Computed values

Sr2PbSnO (space group No. 123) by MACE-MPA-0 (machine-learned potential) => cell volume (Z = 1) 131.5 Å³